Compound	Symmetry	System	Theory	Result
RbScTe2	R-3m	-	PET-OMat-S (machine-learned potential)	lowest q = 0 optical phonon frequency ν_opt (minus sign if imaginary) 62.25 1/cm
ordered Sn₀.₅Ge₁.₅O₃	R3	at 0.5 GPa	optB88-vdW	lowest q = 0 optical phonon frequency ν_opt (minus sign if imaginary) 125.7 1/cm
AgPN2	I-42d	at 4 GPa	DFT-PBEsol	lowest q = 0 optical phonon frequency ν_opt (minus sign if imaginary) 97.58 1/cm; average electronic part of the relative permittivity 6.195; zero-frequency electronic refractive index (directional average) 2.489; optical birefringence (extraordinary minus ordinary) -0.072
WRu2Ga	P4/mmm	-	DFT-HSE06	lowest q = 0 optical phonon frequency ν_opt (minus sign if imaginary) 159.9 1/cm